Calculated properties

We ran r²SCAN on Y2O2(SO4) (yttrium oxysulfate) in C2/c, #15 and found that its average on-site force constant of Y is 214 N/m, its average on-site force constant of S is 1261 N/m and its average on-site force constant of O is 309 N/m.
We ran r²SCAN on Dy3ReO7 in C2221 and found that its average on-site force constant of Dy is 227 N/m, its average on-site force constant of Re is 579 N/m and its average on-site force constant of O is 202 N/m.
We ran r²SCAN on D019 Co3Pt and found that its average on-site force constant of Co is 162 N/m and its average on-site force constant of Pt is 218 N/m.
When Dy2CuB8O16 in P2_1/c, #14 is calculated with r²SCAN, the average on-site force constant of Dy is 227 N/m, the average on-site force constant of Cu is 220 N/m, the average on-site force constant of B is 601 N/m and the average on-site force constant of O is 403 N/m.
When Ba3Fe2WO9 (barium iron tungsten oxide) in P6_3mc, #186 is calculated with r²SCAN+U, the average on-site force constant of Ba is 101 N/m, the average on-site force constant of Fe is 244 N/m, the average on-site force constant of W is 602 N/m and the average on-site force constant of O is 179 N/m.
When BaBi2F12 (barium bismuth fluoride) in P-1, #2 is calculated with r²SCAN+rVV10, the average on-site force constant of Ba is 84 N/m, the average on-site force constant of Bi is 645 N/m and the average on-site force constant of F is 129 N/m.
When Ti4GeC3 MAX phase is calculated with r²SCAN, the average on-site force constant of Ti is 276 N/m, the average on-site force constant of Ge is 107 N/m and the average on-site force constant of C is 257 N/m.
We ran r²SCAN on Mg3PtO2(BO3)2 in C2/m, #12 and found that its average on-site force constant of Mg is 167 N/m, its average on-site force constant of Pt is 740 N/m, its average on-site force constant of B is 622 N/m and its average on-site force constant of O is 329 N/m.
We ran r²SCAN on Li2CuP2O7 in C2/c and found that its average on-site force constant of Li is 80 N/m, its average on-site force constant of Cu is 238 N/m, its average on-site force constant of P is 1025 N/m and its average on-site force constant of O is 371 N/m.
When chalcopyrite ZnSiSb2 is calculated with r²SCAN+rVV10, the average on-site force constant of Zn is 99 N/m, the average on-site force constant of Si is 169 N/m and the average on-site force constant of Sb is 155 N/m.
We ran r²SCAN+U on delafossite silver ferrite in R-3m, #166 and found that its average on-site force constant of Ag is 135 N/m, its average on-site force constant of Fe is 226 N/m and its average on-site force constant of O is 190 N/m.
When La2InGe2 (lanthanum indium germanide) in P4/mbm, #127 is calculated with r²SCAN, the average on-site force constant of La is 91 N/m, the average on-site force constant of In is 44 N/m and the average on-site force constant of Ge is 83 N/m.